DFT results

With DFT-r2SCAN, we obtain for Cu1 Fe1 P6 (space group C2/m) a Re εr at 633 nm wavelength of 12 and an imaginary part of the dielectric function at 633 nm of 17.
With DFT-r2SCAN, we obtain for Cu1 Pt1 Zr2 (space group P21/m) a Re εr at 633 nm wavelength of -4.9 and an imaginary part of the dielectric function at 633 nm of 19.
Calculations on Ti4 Zn1 Zr1 (space group P4/mmm) with DFT-r2SCAN yield a Re εr at 633 nm wavelength of -5.3 and an imaginary part of the dielectric function at 633 nm of 23.
Calculations on Ag1 Au1 Ta1 (space group P4/nmm) with DFT-r2SCAN yield a Re εr at 633 nm wavelength of -8.6 and an imaginary part of the dielectric function at 633 nm of 16.
Calculations on Pd1 Pt5 Sc4 (space group C2/m) with DFT-r2SCAN yield a Re εr at 633 nm wavelength of 2.0 and an imaginary part of the dielectric function at 633 nm of 20.
With DFT-r2SCAN, we obtain for Sr2Ir2ZnGa (space group Ibam) a Re εr at 633 nm wavelength of -1.3 and an imaginary part of the dielectric function at 633 nm of 18.
With DFT-r2SCAN, we obtain for C1 Si1 Ti3 (space group Pnma) a Re εr at 633 nm wavelength of 5.9 and an imaginary part of the dielectric function at 633 nm of 16.
Calculations on Ag1 Pd3 Sn4 Sr2 (space group P-4m2) with DFT-r2SCAN yield a Re εr at 633 nm wavelength of -11 and an imaginary part of the dielectric function at 633 nm of 9.0.